Simulation summary

1. europium ruthenium boride EuRuB (#129): r²SCAN+rVV10 absorption cross section per unit volume of a small sphere in water from 400 to 700 nm 16 μm²/μm³, absorption cross section per unit volume of a small sphere in water from 700 to 1350 nm 12 μm²/μm³